DFT results

Compound  Space group  Functional  Deformation potential Ξ of the conduction band [eV]
ScIn3S6  R3, #146  strained cells' levels (r2SCAN, without spin-orbit coupling)  2.4
ZnInAsTe  R3m  strained cells' levels (r2SCAN, without spin-orbit coupling)  6.3
GeSiS4  I-4, #82  strained cells' levels (r2SCAN, without spin-orbit coupling)  0.7
MgBeSe2  I-42d, #122  strained cells' levels (r2SCAN, without spin-orbit coupling)  2.2
Li5InS4  Pmmn  strained cells' levels (r2SCAN, without spin-orbit coupling)  1.0
MgCd4Te5  I-4m2  strained cells' levels (r2SCAN, without spin-orbit coupling)  4.7